DFT results

According to DFT-r2SCAN, TiPtCoAl (F-43m) (remark: not the ground state) has a unit-cell volume (Z = 4) of 223.3 Å³.

According to rev-vdW-DF2, Pb₂Si₆C₇Ge (P3m1) has a unit cell volume (Z = 1) of 221.8 Å³.

According to PET-OMat-S (machine-learned potential), YAl5B2N8 (P3m1) has a volume of the conventional unit cell (16 atoms) of 165.1 Å³.

According to DFT-PBEsol, lithium orthophosphate (Li₃PO₄) (Pnma) has a volume of the conventional unit cell of 314.5 Å³ and a number of formula units Z of 4.

At the DFT-r2SCAN level, Cr₂Cs₂O₇ (Cm) shows a cell volume (Z = 2) of 431.0 Å³ and a volume per atom of 19.59 Å³.

According to r2SCAN+U, CoCuNaF₅ (P1̄) has a volume of the conventional unit cell of 196.0 Å³ and a number of atoms in the cell of 16.

At the MACE-MPA-0 (machine-learned potential) level, α-diboron trioxide (P3₁21) shows a unit-cell volume of 152.7 Å³ and a number of formula units Z of 3.

At the PBE+U level, AgCo₄Mn₃O₁₂ (Im3̄) shows a cell volume of 395.6 Å³ and a number of atoms in the cell of 40.